First-principles data

Pd4Pt2Ga (space group P1) by r2SCAN => average Bader volume per Pd atom 14.8 Å³, average Bader volume per Pt atom 16.8 Å³, average Bader volume per Ga atom 11.3 Å³
cubic PdRhTi6 (space group Pm-3) by MACE-MPA-0 (machine-learned potential) => formation energy -0.39 eV/atom
orthorhombic gallium monoxide (GaO) (space group Imm2), (110) slab, top layer O, then Ga, from the bulk band edges by r2SCAN => E_vac − E_VBM 5.75 eV
hexagonal InRuLa3 (space group P6_3/mmc) by r2SCAN => unscreened plasma energy of the conduction electrons 2.11 eV, lowest of the three principal unscreened plasma energies 2.05 eV, lowest volume plasmon energy Ep 10.68 eV, plasmonic FOM (−Re ε/Im ε) at 633 nm 0.22, αs (opaque sample) 42 %, VLT (10 nm film) 29 %